DFT results

cubic intermetallic MgHfCuAu (F-43m, no. 216) was studied in DFT (r2SCAN), where its electronic density of states N(E_F) with SO coupling equals 0.44 per eV per atom.
orthorhombic palladium platinum antimonide Pd5Pt6Sb (Immm, no. 71) was studied in DFT (r2SCAN), where its electronic density of states N(E_F) with SO coupling equals 1.15 per eV per atom.
Sc2US4 (Cmcm) was studied in DFT (r2SCAN), where its electronic density of states N(E_F) with SO coupling equals 0.34 per eV per atom.
Within r²SCAN+rVV10, orthorhombic lanthanum gold antimonide La2AuSb (Cmcm, no. 63) is found to have an electronic density of states N(E_F) with SO coupling of 0.64 per eV per atom.
cubic intermetallic Co3Ir (Pm-3m, no. 221) was studied in DFT (r2SCAN), where its electronic density of states N(E_F) with SO coupling equals 0.81 per eV per atom and its cohesive energy with SOC equals 5.05 eV/atom.
Within DFT (r2SCAN), orthorhombic lanthanum bismuth ruthenium oxide LaBiRu2O7 (Imma, no. 74) is found to have an electronic density of states N(E_F) with SO coupling of 0.20 per eV per atom.
Within DFT (r2SCAN), monoclinic barium palladium neptunium sulfide BaPdNpS3 (P21/m, no. 11) is found to have an electronic density of states N(E_F) with SO coupling of 0.40 per eV per atom.
hexagonal intermetallic HfTi3Al3 (P63/m, no. 176) was studied in DFT (r2SCAN), where its electronic density of states N(E_F) with SO coupling equals 0.48 per eV per atom and its cohesive energy with SOC equals 4.76 eV/atom.
monoclinic cesium lead sulfide Cs5Pb2S4 (C2/m, no. 12) was studied in r²SCAN+rVV10, where its electronic density of states N(E_F) with SO coupling equals 0.07 per eV per atom.
rhombohedral sodium uranium tin sulfide Na3U3SnS8 (R-3m, no. 166) was studied in DFT (r2SCAN), where its electronic density of states N(E_F) with SO coupling equals 0.29 per eV per atom.
Within DFT (r2SCAN), Zr8Sn2C3N3 (P-3m1) is found to have an electronic density of states N(E_F) with SO coupling of 0.28 per eV per atom.
Within DFT (r2SCAN), rhombohedral intermetallic Rh2ZnSn4 (R-3m, no. 166) is found to have an electronic density of states N(E_F) with SO coupling of 0.37 per eV per atom.
Within r²SCAN+rVV10, rhombohedral VTa2Se2S4 (R3m, no. 160) is found to have an electronic density of states N(E_F) with SO coupling of 0.39 per eV per atom.
orthorhombic hafnium tantalum arsenide HfTaAs (Pnma, no. 62) was studied in DFT (r2SCAN), where its electronic density of states N(E_F) with SO coupling equals 0.41 per eV per atom.
Within DFT (r2SCAN), tetragonal intermetallic Ti2Co2Pt (P4/mbm, no. 127) is found to have an electronic density of states N(E_F) with SO coupling of 0.53 per eV per atom and a cohesive energy with SOC of 5.23 eV/atom.
orthorhombic intermetallic TiIr (Cmcm, no. 63) was studied in DFT (r2SCAN), where its electronic density of states N(E_F) with SO coupling equals 0.27 per eV per atom and its cohesive energy with SOC equals 6.46 eV/atom.
trigonal strontium lanthanum platinum phosphide SrLaPt2P2 (P-3m1, no. 164) was studied in DFT (r2SCAN), where its electronic density of states N(E_F) with SO coupling equals 0.20 per eV per atom.
orthorhombic intermetallic Sr2Au5Al3 (Ibam, no. 72) was studied in DFT (r2SCAN), where its electronic density of states N(E_F) with SO coupling equals 0.39 per eV per atom.
hexagonal intermetallic HfNiZn (P-62m, no. 189) was studied in DFT (r2SCAN), where its electronic density of states N(E_F) with SO coupling equals 0.62 per eV per atom and its cohesive energy with SOC equals 4.46 eV/atom.
Within r²SCAN+rVV10, rhombohedral thallium uranium tin sulfide Tl3U3SnS8 (R-3m, no. 166) is found to have an electronic density of states N(E_F) with SO coupling of 0.28 per eV per atom.
Within DFT (r2SCAN), RhPt9In2 (P4/mmm) is found to have an electronic density of states N(E_F) with SO coupling of 0.87 per eV per atom.
hexagonal intermetallic Hf6CuAl2 (P-62m, no. 189) was studied in DFT (r2SCAN), where its electronic density of states N(E_F) with SO coupling equals 0.74 per eV per atom and its cohesive energy with SOC equals 5.52 eV/atom.
monoclinic intermetallic Ca2Au3Ga2 (C2/m, no. 12) was studied in DFT (r2SCAN), where its electronic density of states N(E_F) with SO coupling equals 0.45 per eV per atom.
Within r²SCAN+rVV10, monoclinic InSb2Se (P21/m, no. 11) is found to have an electronic density of states N(E_F) with SO coupling of 0.23 per eV per atom.